Computed values

| crystal | case | method | result |
|---|---|---|---|
| baddeleyite-type hafnia | Ba-for-Hf substitution next to H at an interstitial site | HSE06 | metastable transition level ε(-/0) measured from the VBM 1.32 eV; metastable transition level ε(-/0) measured down from the CBM 4.37 eV; metastable transition level ε(3-/2-) measured from the VBM 2.46 eV; metastable transition level ε(3-/2-) measured down from the CBM 3.23 eV |
| m-zirconium dioxide | Cl-for-O substitution next to a F-for-O substitution | PBE0 | metastable transition level ε(-/0) measured from the VBM 5.58 eV; metastable transition level ε(2-/-) measured from the VBM 5.54 eV |